DFT results

1. Au$_{2}$SiS$_{3}$ (No. 58): r2SCAN+rVV10 shifted to the HSE06 gap theoretical onset above band gap 0.54 eV, onset of direct absorption at 10 per μm 3.35 eV, direct absorption at 589 nm 0.36 per μm, efficiency of an ideal solar cell 0.5 μm thick by direct absorption 11.9 %
2. SrLu$_{2}$Se$_{4}$ (No. 62): r2SCAN+rVV10 shifted to the HSE06 gap theoretical onset above band gap 0.89 eV, onset of direct absorption at 10 per μm 3.67 eV, direct absorption at 589 nm 0.00 per μm, efficiency of an ideal solar cell 0.5 μm thick by direct absorption 4.4 %
3. Na3Sc2NpS6 (C2/m): r2SCAN shifted to the HSE06 gap theoretical onset above band gap 0.14 eV, onset of direct absorption at 10 per μm 2.19 eV, direct absorption at 589 nm 6.0 per μm, efficiency of an ideal solar cell 0.5 μm thick by direct absorption 22.0 %
4. PdIr$_{2}$S$_{4}$ (No. 62): r2SCAN shifted to the HSE06 gap theoretical onset above band gap 0.25 eV, onset of direct absorption at 10 per μm 1.66 eV, direct absorption at 589 nm 23 per μm, efficiency of an ideal solar cell 0.5 μm thick by direct absorption 25.2 %
5. Ra$_{2}$CuAmO$_{6}$ (No. 139): r2SCAN shifted to the HSE06 gap theoretical onset above band gap 0.03 eV, onset of direct absorption at 10 per μm 1.85 eV, direct absorption at 589 nm 1.8 per μm, efficiency of an ideal solar cell 0.5 μm thick by direct absorption 25.7 %
6. KRhHCl$_{6}$ (No. 1): r2SCAN+rVV10 shifted to the HSE06 gap theoretical onset above band gap 0.12 eV, onset of direct absorption at 10 per μm 1.47 eV, direct absorption at 589 nm 21 per μm, efficiency of an ideal solar cell 0.5 μm thick by direct absorption 29.6 %
7. Tl$_{2}$InPaCl$_{8}$ (No. 10): r2SCAN+rVV10 shifted to the HSE06 gap theoretical onset above band gap 0.39 eV, direct absorption at 589 nm 0.0090 per μm, efficiency of an ideal solar cell 0.5 μm thick by direct absorption 12.0 %
8. NiMn$_{3}$Sn$_{2}$(PO$_{4}$)$_{6}$ (No. 1): r2SCAN+U shifted to the HSE06 gap theoretical onset above band gap 0.04 eV, onset of direct absorption at 10 per μm 1.78 eV, efficiency of an ideal solar cell 0.5 μm thick by direct absorption 22.5 %
9. Tl$_{2}$LaBiSe$_{4}$ (No. 10): r2SCAN shifted to the HSE06 gap + spin-orbit coupling theoretical onset above band gap 0.70 eV, onset of direct absorption at 10 per μm 1.70 eV, direct absorption at 589 nm 26 per μm, efficiency of an ideal solar cell 0.5 μm thick by direct absorption 4.4 %
10. Li$_{3}$Pu$_{2}$Cl$_{8}$ (No. 2): r2SCAN shifted to the HSE06 gap theoretical onset above band gap 0.00 eV, onset of direct absorption at 10 per μm 0.43 eV, direct absorption at 589 nm 0.091 per μm, efficiency of an ideal solar cell 0.5 μm thick by direct absorption 4.0 %
11. SrPb4Se5 (Immm): r2SCAN+rVV10 shifted to the HSE06 gap theoretical onset above band gap 0.16 eV, onset of direct absorption at 10 per μm 2.11 eV, direct absorption at 589 nm 9.9 per μm, efficiency of an ideal solar cell 0.5 μm thick by direct absorption 28.9 %
12. In$_{3}$GaN$_{4}$ (No. 8): r2SCAN shifted to the HSE06 gap theoretical onset above band gap 0.06 eV, onset of direct absorption at 10 per μm 2.29 eV, direct absorption at 589 nm 9.1 per μm, efficiency of an ideal solar cell 0.5 μm thick by direct absorption 30.1 %
13. Cs4Pr6OsI13 (C2/m, No. 12): r2SCAN+rVV10 shifted to the HSE06 gap (remark: 4f levels left out) theoretical onset above band gap 0.14 eV, onset of direct absorption at 10 per μm 0.65 eV, direct absorption at 589 nm 4.8 per μm, efficiency of an ideal solar cell 0.5 μm thick by direct absorption 6.3 %
14. Y6TcO12 (R-3): r2SCAN shifted to the HSE06 gap theoretical onset above band gap 0.12 eV, onset of direct absorption at 10 per μm 3.28 eV, direct absorption at 589 nm 0.00 per μm, efficiency of an ideal solar cell 0.5 μm thick by direct absorption 12.2 %
15. In$_{2}$GeIBrCl$_{2}$ (No. 107): r2SCAN+rVV10 shifted to the HSE06 gap theoretical onset above band gap 0.02 eV, onset of direct absorption at 10 per μm 2.88 eV, direct absorption at 589 nm 8.1 per μm, efficiency of an ideal solar cell 0.5 μm thick by direct absorption 24.1 %
16. MnGeOSe (No. 129): r2SCAN+rVV10 shifted to the HSE06 gap theoretical onset above band gap 0.12 eV, onset of direct absorption at 10 per μm 1.90 eV, direct absorption at 589 nm 12 per μm, efficiency of an ideal solar cell 0.5 μm thick by direct absorption 28.8 %